DFT results

NaZnP (P4/nmm), calculated at 300 K
functional: r2SCAN
third- to second-order force ratio F3/F2 in percent at classical thermal displacements: 22
4ph percentage of the scattering rate of heat-carrying modes: 8
percent of lattice heat conduction due to interband phonon tunneling: 5

HgGaAlTe₂Se₂ (C2)
functional: r²SCAN+rVV10
absolute value of the nuclear quadrupole coupling constant of aluminum: 2.66 MHz
max. NQR freq. (Al): 0.707 MHz
zz component of the Te electric-field-gradient tensor in its principal axis system: -25.0 ×10²¹ V/m²
Te-site field-gradient asymmetry parameter: 0.49
zz component of the Se electric-field-gradient tensor in its principal axis system: -16.5 ×10²¹ V/m²
Se-site field-gradient asymmetry parameter: 0.64